Within DFT-r2SCAN, Hf2AlB6 [P6/mmm] is found to have a 5d-projected local density of states at the Fermi level per eV per hafnium atom of 0.35, a 3p-projected local density of states at the Fermi level per eV per aluminum atom of 0.014 and a 2p-projected local density of states at the Fermi level per eV per boron atom of 0.083.
Within r2SCAN+rVV10, Ti₃TaSe₈ [R3̄m] is found to have a total DOS at the Fermi energy calculated with SOC of 0.40 per eV per atom.